1. trigonal HgSbP (space group P3m1): vdW-DF2 unit cell volume 106.4 Å³, number of formula units Z 1, volume per atom 35.46 Å³
2. wurtzite GaAs (space group P63mc): DFT-LDA unit cell volume (4 atoms) 89.26 Å³
3. monoclinic TiNb₅ (space group C2/m): HSE06 hybrid DFT unit cell volume (12 atoms) 212.4 Å³
4. rhombohedral Ga₂AlBSb₄ (space group R3m): DFT (PBEsol) unit cell volume (hexagonal axes, Z = 3) 624.8 Å³, volume per atom 26.03 Å³
5. tetragonal Al₃AsSb₂ (space group P-4m2): OFR2 cell volume (12 atoms) 322.4 Å³, volume per atom 26.87 Å³
6. tetragonal V₂Se₅ (space group I4/mmm): PET-MAD-S 1.6 (machine-learned potential) volume of the conventional unit cell 476.5 Å³, number of formula units Z 2
7. rhombohedral NbTaCSi (space group R3m): MACE-MPA-0 (machine-learned potential) unit cell volume (hexagonal axes, 12 atoms) 171.2 Å³
8. orthorhombic Mn₃Ta₂S₈ (space group Pbam): r2SCAN meta-GGA volume of the conventional unit cell 528.3 Å³, number of atoms in the cell 26
9. orthorhombic Fe₂Co₅Si (space group Pbam): r2SCAN meta-GGA unit cell volume (Z = 2) 175.4 Å³, volume per atom 10.96 Å³
10. tetragonal Ba₃CuTaN₄ (space group P4/nmm): r2SCAN meta-GGA unit cell volume 353.3 Å³, number of atoms in the cell 18
11. trigonal Be₂YNbSi₂ (space group P-3m1): DFT (PBE) unit cell volume (Z = 1) 89.99 Å³
12. trigonal GeTe (space group P3m1): r²SCAN+rVV10 unit cell volume (2 atoms) 61.77 Å³
13. CaNi2P2 (space group I4/mmm): MACE-MPA-0 (machine-learned potential) cell volume V 143.1 Å³, number of atoms in the cell 10
14. tetragonal MnO (space group P4₂/mnm): r2SCAN meta-GGA cell volume 107.9 Å³, number of formula units Z 4
15. Zr2ZnIn (space group Fmmm): DFT (PBEsol) cell volume 313.4 Å³, number of formula units Z 4
16. orthorhombic SrH₂: DFT (PBE) volume of the unit cell 179.2 Å³, number of atoms in the cell 12